Formula  Space group  System  Theory  Seebeck coefficient at 900 K and a carrier concentration of 1e+18 cm⁻³ [μV/K]  Seebeck coefficient at 900 K and a carrier concentration of 1e+19 cm⁻³ [μV/K]  Seebeck coefficient at 900 K and a carrier concentration of 1e+20 cm⁻³ [μV/K]  Seebeck coefficient at 900 K and a carrier concentration of 1e+21 cm⁻³ [μV/K]
scheelite yttrium niobate  -  electrons as charge carriers  HSE06+SOC  -827  -629  -430  -232
vacancy-ordered double perovskite cesium hexachlorotitanate  -  electrons as charge carriers  HSE06+SOC  -829  -630  -432  -233
cubic CLuRh3  Pm-3m  mobile holes (h⁺)  HSE06+SOC  8  9  18  79
monoclinic B6F2Li2O9  Cc  electrons as charge carriers  r²SCAN+SOC  -582  -385  -196  -39